1. CdBeZn2S4 (space group P3m1): LC-ωPBE unit cell volume 152.7 Å³, number of atoms in the cell 8, volume per atom 19.09 Å³
2. HfTaAlC (space group P-6m2): DFT (r2SCAN) unit cell volume (Z = 2) 121.8 Å³
3. Fe2GaMoO6 (space group R3): hybrid DFT (HSE06) unit cell volume (hexagonal axes, 30 atoms) 310.2 Å³
4. InSbSTe2 (space group Cm): vdW-DF-C09 unit cell volume (Z = 4) 567.1 Å³
5. BaB2GeO6 (space group R-3): DFT (r2SCAN) unit cell volume (hexagonal axes) 352.0 Å³, number of formula units Z 3
6. Cs2SCl4IBr (space group I4mm): hybrid DFT (HSE06) unit cell volume 624.5 Å³, number of formula units Z 2, volume per atom 34.70 Å³
7. α-TeO2 (space group P41212): DFT (r2SCAN) unit cell volume 180.7 Å³, number of formula units Z 4, volume per atom 15.06 Å³
8. K2ZnSnSeTe3 (space group Cm): DFT (PBEsol) unit cell volume 548.9 Å³, number of atoms in the cell 16